{"compound": "BiMg2SbSr", "space_group": "Cmcm", "method": "PBEsol+D3(BJ)", "unit cell volume (20 atoms) [Å³]": 554.8}
{"compound": "AsC2Hf4Se", "space_group": "P-6m2", "method": "r²SCAN", "volume of the conventional unit cell (Z = 1) [Å³]": 126.6, "volume per atom [Å³]": 15.83}
{"compound": "Hf3Ru", "space_group": "Pm-3n", "method": "GGA-PBEsol", "volume of the unit cell (8 atoms) [Å³]": 149.2}
{"compound": "Al2Ba", "space_group": "Fd-3m", "method": "PET-OMAD-S (machine-learned potential)", "unit-cell volume [Å³]": 594.2, "number of formula units Z": 8}
{"compound": "Al8LuMn4", "space_group": "I4/mmm", "method": "r²SCAN", "unit cell volume (26 atoms) [Å³]": 395.5, "volume per atom [Å³]": 15.21}
{"compound": "rock-salt PbSe", "space_group": "Fm-3m", "method": "rev-vdW-DF2", "unit-cell volume [Å³]": 234.9, "number of atoms in the cell": 8}
{"compound": "Ca3GePd3", "space_group": "Cmcm", "method": "r²SCAN", "cell volume V [Å³]": 618.8, "number of atoms in the cell": 28, "volume per atom [Å³]": 22.10}
{"compound": "MgNi10Zr", "space_group": "Pmmm", "method": "r²SCAN", "unit cell volume [Å³]": 149.5, "number of formula units Z": 1}
{"compound": "GeNa2O3", "space_group": "Cmc21", "method": "GGA-PBEsol", "unit cell volume (24 atoms) [Å³]": 335.7}
{"compound": "orthorhombic PtSi", "space_group": "Pnma", "method": "PET-OMAD-S (machine-learned potential)", "volume of the unit cell (8 atoms) [Å³]": 118.9}
{"compound": "BrOSc", "space_group": "Pmmn", "method": "rVV10", "conventional cell volume (6 atoms) [Å³]": 123.0}
{"compound": "CoNiSi2Ta", "space_group": "I-4m2", "method": "PET-OMat-S (machine-learned potential)", "conventional cell volume [Å³]": 128.2, "number of formula units Z": 2, "volume per atom [Å³]": 12.82}